Calculated properties

crystal	symmetry	system	functional	result
copper mercury indium telluride (CuHgInTe₃)	Cm, No. 8	-	HSE06+D3	volume per atom 30.4 Å³/atom
RbPaS3	Pm-3m	Pa vacancy, in the growth that favours it most	r2SCAN+rVV10 with HSE06 band edges	charge-state +1 formation energy (E_F at the VB maximum) 2.80 eV; charge-state 0 formation energy (E_F at the VB maximum) 3.28 eV; charge-state -1 formation energy (E_F at the VB maximum) 4.00 eV; charge-state -2 formation energy (E_F at the VB maximum) 5.21 eV; charge-state -3 formation energy (E_F at the VB maximum) 6.25 eV; charge-state -5 formation energy (E_F at the VB maximum) 7.94 eV